DFT results

Formula & Space group & Functional & Energy above the convex hull [meV atom⁻¹] & Energy of cohesion [eV atom⁻¹] & DOS at EF [per eV per atom] & Sommerfeld constant without mass enhancement [mJ/(mol K²)] & Calculated density [g cm⁻³] & Spin-orbit-corrected formation energy per atom [eV atom⁻¹] \\
\hline
Ti5Ta2Nb2 & P-1 & r²SCAN & 61 & 5.74 & 1.27 & 26.82 & 8.25 & 0.055 \\